Simulation summary

We ran r²SCAN+D3(BJ) on Bi4Se4I3Br [Cm] and found that its avg. distance from I to its 3 NNs is 3.260 Å and its avg. distance from Br to its 3 NNs is 3.112 Å.